Compound  Space group  Method  Remark  Total spin moment [μB/formula unit]
Mg3Mn2N4  R-3m, #166  r2SCAN  the magnetic order is undecided  5.84
CoO24P6Sn2Ti3  P1, #1  r²SCAN+U  -  3.00
FeLiS3Sc  Cmc21, #36  r²SCAN+rVV10  -  0.00
UReB4  Pbam  r2SCAN  -  0.00
Cr3Rb3S5Te  Cm, #8  PBEsol  another spin order may be lower  9.0
Co3MgNi3Sn6  Cmm2, #35  PBEsol  another spin order may be lower  1.01
Cs2Hg2Pb5Rh3  P-62m, #189  r2SCAN  -  0.00
Ta8Ir  I4/mmm  optB86b-vdW  -  0.00
Al3F11Na2  Cmcm, #63  r²SCAN+rVV10  -  0.00
Ge3In7  P-3m1, #164  PBEsol  -  0.00
CoW3  Pm-3n, #223  r2SCAN  another spin order may be lower  2.21
CoTe4Ti2  P2/c, #13  r2SCAN  -  0.99
UFeAl  Amm2  r2SCAN  the magnetic order is undecided  1.0
FeLa2LiO6  C2/m, #12  r²SCAN+U  -  0.00
Be37P26Si5  C222, #21  r2SCAN  -  0.00
CsGe  I41/acd, #142  r2SCAN  -  0.00
Zr2FeIn  P4/mmm  r2SCAN  doubtful: it relaxed to a cell whose proportions differ from the given one's by over 8%  0.94
BiAlI4Br2  P-1  r²SCAN+rVV10  -  0.00
cubic double perovskite MnO6Sr2W  Fm-3m, #225  PBEsol  other calculations of this phase find no net moment  3.73
CrVO4-type InPO4  Cmcm  r²SCAN0  -  0.00
MnPV  P4/nmm, #129  WC  other calculations of this phase find no net moment  1.00
V6IrSi  Pm-3  r2SCAN  -  0.00
CaGe8Sr3  R32, #155  r2SCAN  -  0.00
BeGaNS  R3m, #160  HSEsol  -  0.00
HfNb5C6  C2/m  r2SCAN  -  0.00
CdCl2-type Cl2Fe  -  r²SCAN+U+rVV10  in its own antiferromagnetic order  0.00
MoN4Ti4  I4/m, #87  r2SCAN  -  0.00
Ge2Ir2Y  P4/nmm, #129  r2SCAN  -  0.00
S2Si  P3121, #152  r²SCAN+rVV10  -  0.00
tetragonal Mo2N  -  r2SCAN  -  0.00
Fe2MnNiGe8  Immm  PBEsol  another spin order may be lower  0.95
ScTa2AlB4  P63/mmc  r2SCAN  -  0.00